Calculated properties

Ti2AlC (R-3m) was studied in DFT-r2SCAN, where its electron phonon coupling lambda equals 0.19, its three lowest branches share of lambda equals 38 %, its superconducting temperature equals 0.00 K, its superconducting temperature anisotropic equals 0.00 K, its Sommerfeld coefficient with phonon enhancement equals 3.4 mJ/(K² mol of formula units) and its states of both spins at Fermi level equals 0.30 per eV per atom. Experiment gives Ti2AlC (MAX phase, P63/mmc) a Sommerfeld coefficient of 4.6 mJ/(mol K²) (low-temperature heat capacity).